DFT results

r²SCAN+rVV10, for the best-conducting or the mean polarisation run on Sn₃SbTe₂ (Immm) (remark: above a zero of ε1 at 1.06 eV that is too damped to count) finished: E_pl of the lowest plasmon mode (best-conducting or average polarization) = 15.08 eV
r²SCAN, for the best-conducting or the mean polarisation run on Y₂Cu₂In (P4/mbm) (remark: above a zero of ε1 at 2.13 eV that is too damped to count) finished: E_pl of the lowest plasmon mode (best-conducting or average polarization) = 13.09 eV
PBEsol, for the best-conducting or the mean polarisation run on MnFeAl₄N₆ (R3m), wavelength: 555, thickness: 200 (remark: above a zero of ε1 at 0.88 eV that is too damped to count) finished: E_pl of the lowest plasmon mode (best-conducting or average polarization) = 21.29 eV
r²SCAN+rVV10, for the best-conducting or the mean polarisation run on InBi₉Sb₂ (P-3m1) finished: E_pl of the lowest plasmon mode (best-conducting or average polarization) = 5.22 eV
PBEsol, for the best-conducting or the mean polarisation run on La2BiO2 (I4/mmm), wavelength: 555, thickness: 200 finished: E_pl of the lowest plasmon mode (best-conducting or average polarization) = 1.85 eV
r²SCAN, for the best-conducting or the mean polarisation run on SmPdAl (Pnma) (remark: above a zero of ε1 at 3.13 eV that is too damped to count) finished: E_pl of the lowest plasmon mode (best-conducting or average polarization) = 13.92 eV